Crystal	Space group	Method	Result
perovskite TiYO₃	-	r2SCAN+U	rms displacement at 298 K (Y, a) 0.064 Å; rms displacement at 298 K (Y, b) 0.075 Å; rms displacement at 298 K (Y, c) 0.071 Å; rms displacement at 298 K (Ti, a) 0.059 Å; rms displacement at 298 K (Ti, b) 0.060 Å; rms displacement at 298 K (Ti, c) 0.060 Å
rhombohedral SmOF	-	r2SCAN	rms displacement at 298 K (Sm, c) 0.064 Å; rms displacement at 298 K (Sm, perpendicular to c) 0.063 Å; rms displacement at 298 K (O, c) 0.076 Å; rms displacement at 298 K (O, perpendicular to c) 0.073 Å; rms displacement at 298 K (F, c) 0.085 Å; rms displacement at 298 K (F, perpendicular to c) 0.089 Å
CuMgRhO4	Imma	r2SCAN	rms displacement at 298 K (Cu, a) 0.062 Å; rms displacement at 298 K (Cu, b) 0.066 Å; rms displacement at 298 K (Cu, c) 0.065 Å; rms displacement at 298 K (Mg, a) 0.073 Å; rms displacement at 298 K (Mg, b) 0.075 Å; rms displacement at 298 K (Mg, c) 0.075 Å
Ba3Fe2WO9	P-3m1	r2SCAN+U	rms displacement at 298 K (Ba, c) 0.074 Å; rms displacement at 298 K (Ba, perpendicular to c) 0.074 Å; rms displacement at 298 K (Fe, c) 0.068 Å; rms displacement at 298 K (Fe, perpendicular to c) 0.071 Å; rms displacement at 298 K (W, c) 0.053 Å; rms displacement at 298 K (W, perpendicular to c) 0.055 Å
CuNa₂F₄	P2₁/c	r2SCAN	rms displacement at 298 K (F, a) 0.116 Å; rms displacement at 298 K (F, b) 0.111 Å; rms displacement at 298 K (F, c) 0.112 Å
CuLaBaTe₃	P2₁/m	r2SCAN+rVV10	rms displacement at 298 K (Cu, a) 0.200 Å; rms displacement at 298 K (Cu, b) 0.270 Å; rms displacement at 298 K (Cu, c) 0.151 Å; rms displacement at 298 K (Te, a) 0.144 Å; rms displacement at 298 K (Te, b) 0.116 Å; rms displacement at 298 K (Te, c) 0.115 Å
NaPr2OsO6	P21/c	r2SCAN	rms displacement at 298 K (Na, a) 0.088 Å; rms displacement at 298 K (Na, b) 0.086 Å; rms displacement at 298 K (Na, c) 0.082 Å; rms displacement at 298 K (Pr, a) 0.078 Å; rms displacement at 298 K (Pr, b) 0.070 Å; rms displacement at 298 K (Pr, c) 0.076 Å
BiMgCa₂Sb	Cmc2₁	r2SCAN+rVV10	rms displacement at 298 K (Bi, a) 0.092 Å; rms displacement at 298 K (Bi, b) 0.105 Å; rms displacement at 298 K (Bi, c) 0.153 Å; rms displacement at 298 K (Sb, a) 0.091 Å; rms displacement at 298 K (Sb, b) 0.103 Å; rms displacement at 298 K (Sb, c) 0.100 Å
Rb2(H3PO4)(SeO4)	Pc	r2SCAN	rms displacement at 298 K (O, a) 0.182 Å; rms displacement at 298 K (O, b) 0.156 Å; rms displacement at 298 K (O, c) 0.172 Å
O3-ScNaO₂	-	r2SCAN	rms displacement at 298 K (Na, c) 0.086 Å; rms displacement at 298 K (Na, perpendicular to c) 0.098 Å; rms displacement at 298 K (Sc, c) 0.072 Å; rms displacement at 298 K (Sc, perpendicular to c) 0.058 Å; rms displacement at 298 K (O, c) 0.073 Å; rms displacement at 298 K (O, perpendicular to c) 0.069 Å
TlTaS3	Pnma	r2SCAN	rms displacement at 298 K (S, a) 0.117 Å; rms displacement at 298 K (S, b) 0.097 Å; rms displacement at 298 K (S, c) 0.123 Å
BiCsF₆	R3̄	r2SCAN	rms displacement at 298 K (Cs, c) 0.197 Å; rms displacement at 298 K (Cs, perpendicular to c) 0.164 Å; rms displacement at 298 K (Bi, c) 0.186 Å; rms displacement at 298 K (Bi, perpendicular to c) 0.140 Å; rms displacement at 298 K (F, c) 0.239 Å; rms displacement at 298 K (F, perpendicular to c) 0.195 Å
IrSnCaO₆	P3̄1c	r2SCAN	rms displacement at 298 K (Ca, c) 0.078 Å; rms displacement at 298 K (Ca, perpendicular to c) 0.088 Å; rms displacement at 298 K (Sn, c) 0.089 Å; rms displacement at 298 K (Sn, perpendicular to c) 0.063 Å; rms displacement at 298 K (Ir, c) 0.076 Å; rms displacement at 298 K (Ir, perpendicular to c) 0.058 Å
CrAl₃O₆	Pc	r2SCAN+U	rms displacement at 298 K (O, a) 0.059 Å; rms displacement at 298 K (O, b) 0.057 Å; rms displacement at 298 K (O, c) 0.059 Å
CaVB₂O₆	P1̄	r2SCAN+U	rms displacement at 298 K (Ca, a) 0.087 Å; rms displacement at 298 K (Ca, b) 0.090 Å; rms displacement at 298 K (Ca, c) 0.085 Å; rms displacement at 298 K (V, a) 0.061 Å; rms displacement at 298 K (V, b) 0.061 Å; rms displacement at 298 K (V, c) 0.073 Å
H₆O₂ZrF₆	C2/c	r2SCAN+rVV10	rms displacement at 298 K (Zr, a) 0.103 Å; rms displacement at 298 K (Zr, b) 0.087 Å; rms displacement at 298 K (Zr, c) 0.082 Å; rms displacement at 298 K (O, a) 0.133 Å; rms displacement at 298 K (O, b) 0.117 Å; rms displacement at 298 K (O, c) 0.156 Å
LiSr₂BeB₃O₈	P2₁/c	r2SCAN	rms displacement at 298 K (O, a) 0.102 Å; rms displacement at 298 K (O, b) 0.100 Å; rms displacement at 298 K (O, c) 0.101 Å
Mg3PtO2(BO3)2	C2/m	r2SCAN	rms displacement at 298 K (Mg, a) 0.073 Å; rms displacement at 298 K (Mg, b) 0.073 Å; rms displacement at 298 K (Mg, c) 0.069 Å; rms displacement at 298 K (Pt, a) 0.050 Å; rms displacement at 298 K (Pt, b) 0.048 Å; rms displacement at 298 K (Pt, c) 0.049 Å
Cs₃B₆H₁₂Se₄Br	P6₃mc	r2SCAN	rms displacement at 298 K (Se, c) 0.147 Å; rms displacement at 298 K (Se, perpendicular to c) 0.154 Å; rms displacement at 298 K (Br, c) 0.165 Å; rms displacement at 298 K (Br, perpendicular to c) 0.178 Å
CuAl2-type Sn₂Fe	-	r2SCAN	rms displacement at 298 K (Fe, c) 0.080 Å; rms displacement at 298 K (Fe, perpendicular to c) 0.077 Å; rms displacement at 298 K (Sn, c) 0.086 Å; rms displacement at 298 K (Sn, perpendicular to c) 0.082 Å
NbBa₃KO₆	R3̄c	r2SCAN	rms displacement at 298 K (O, c) 0.091 Å; rms displacement at 298 K (O, perpendicular to c) 0.097 Å
ZnCaSrSbAs	Cmc2₁	r2SCAN+rVV10	rms displacement at 298 K (Zn, a) 0.093 Å; rms displacement at 298 K (Zn, b) 0.119 Å; rms displacement at 298 K (Zn, c) 0.124 Å; rms displacement at 298 K (Sb, a) 0.089 Å; rms displacement at 298 K (Sb, b) 0.087 Å; rms displacement at 298 K (Sb, c) 0.104 Å
KFe(SO₄)₂·H₂O	P2₁/m	r2SCAN+U	rms displacement at 298 K (K, a) 0.123 Å; rms displacement at 298 K (K, b) 0.153 Å; rms displacement at 298 K (K, c) 0.155 Å; rms displacement at 298 K (Fe, a) 0.105 Å; rms displacement at 298 K (Fe, b) 0.082 Å; rms displacement at 298 K (Fe, c) 0.101 Å
TaCu₃Te₂Se₂	Cmm2	r2SCAN+rVV10	rms displacement at 298 K (Cu, a) 0.115 Å; rms displacement at 298 K (Cu, b) 0.120 Å; rms displacement at 298 K (Cu, c) 0.117 Å; rms displacement at 298 K (Ta, a) 0.079 Å; rms displacement at 298 K (Ta, b) 0.084 Å; rms displacement at 298 K (Ta, c) 0.082 Å
Sn₂Ba₃S₇	P2₁/c	r2SCAN+rVV10	rms displacement at 298 K (Ba, a) 0.118 Å; rms displacement at 298 K (Ba, b) 0.131 Å; rms displacement at 298 K (Ba, c) 0.120 Å; rms displacement at 298 K (Sn, a) 0.108 Å; rms displacement at 298 K (Sn, b) 0.109 Å; rms displacement at 298 K (Sn, c) 0.112 Å
Bi₄Mg₅Ca	P3̄m1	r2SCAN+rVV10	rms displacement at 298 K (Ca, c) 0.118 Å; rms displacement at 298 K (Ca, perpendicular to c) 0.126 Å; rms displacement at 298 K (Mg, c) 0.135 Å; rms displacement at 298 K (Mg, perpendicular to c) 0.136 Å; rms displacement at 298 K (Bi, c) 0.111 Å; rms displacement at 298 K (Bi, perpendicular to c) 0.119 Å
Ru₂TmBa₃O₉	P6₃/mmc	r2SCAN	rms displacement at 298 K (O, c) 0.091 Å; rms displacement at 298 K (O, perpendicular to c) 0.093 Å
MnY₂F₈	C2/m	r2SCAN+U	rms displacement at 298 K (F, a) 0.104 Å; rms displacement at 298 K (F, b) 0.090 Å; rms displacement at 298 K (F, c) 0.098 Å
VGaZnO₄	C2/m	r2SCAN+U	rms displacement at 298 K (Zn, a) 0.072 Å; rms displacement at 298 K (Zn, b) 0.071 Å; rms displacement at 298 K (Zn, c) 0.073 Å; rms displacement at 298 K (Ga, a) 0.064 Å; rms displacement at 298 K (Ga, b) 0.066 Å; rms displacement at 298 K (Ga, c) 0.059 Å
CuMn2(PO4)3	P-1	r2SCAN+U	rms displacement at 298 K (Cu, a) 0.072 Å; rms displacement at 298 K (Cu, b) 0.113 Å; rms displacement at 298 K (Cu, c) 0.094 Å; rms displacement at 298 K (Mn, a) 0.065 Å; rms displacement at 298 K (Mn, b) 0.071 Å; rms displacement at 298 K (Mn, c) 0.070 Å
CuCa₂O₂F₂	I4/mmm	r2SCAN	rms displacement at 298 K (Ca, c) 0.083 Å; rms displacement at 298 K (Ca, perpendicular to c) 0.081 Å; rms displacement at 298 K (Cu, c) 0.084 Å; rms displacement at 298 K (Cu, perpendicular to c) 0.060 Å; rms displacement at 298 K (O, c) 0.109 Å; rms displacement at 298 K (O, perpendicular to c) 0.079 Å
TiCu₂Cs₂Se₄	P4₂/mcm	r2SCAN+rVV10	rms displacement at 298 K (Se, c) 0.113 Å; rms displacement at 298 K (Se, perpendicular to c) 0.104 Å